Calculated properties

At the r²SCAN level, Pt3Ge (space group Cmcm) shows a width of the energy range where the principal components of Re ε differ in sign of 0.00 eV and an interband ε_2 averaged over 800–2500 nm of 52. At the r²SCAN level, α-NaFeO2-type HfSrN2 shows a mean Bader basin volume V_Bader of Sr of 15.9 Å³, a mean Bader basin volume V_Bader of Hf of 11.0 Å³ and a mean Bader basin volume V_Bader of N of 15.1 Å³.